We ran DFT-PBEsol on hexagonal ScSeH (P-6m2, #187) and found that its compression modulus is 102 GPa. When cubic V6GaAs (Pm-3, #200) is calculated with DFT-r2SCAN, the compression modulus is 193 GPa.